compound	space group	case	theory	remark	result
Cd2ZnSSe2	Cmc21, No. 36	(1 1 0) facet, 18.6 Å thick	r2SCAN+D4	-	surface EA 4.53 eV
BaCa2P2	P-3m1	(0001) surface, ending in Ca over P, from the bulk band edges	r2SCAN+rVV10	-	surface EA 1.42 eV
CuBS2	P21, No. 4	(1 0 -1) facet, top layer B, then S, from the bulk band edges	r2SCAN	-	surface EA 4.52 eV
LaTaO4	C2/c	(110) surface, ending in LaO over O, from the bulk band edges	r2SCAN	-	surface EA 0.49 eV
Ba2InAlSe5	Cmc21, No. 36	(1 3 0) facet, top layer 2 Se, then 2 Se, from the bulk band edges	r2SCAN+rVV10	-	surface EA 4.01 eV
PtSSe	P-3m1	sheet, 4 layers	rVV10	-	surface EA 4.56 eV
PtTeCl2	-	neutral Pt vacancy in a sheet, 32-atom cell	PBEsol	doubtful	EA 5.51 eV
In2AlPSb2	I-4m2, No. 119	(1 0 0) facet, 8.8 Å thick	HISS+SOC	-	surface EA 3.76 eV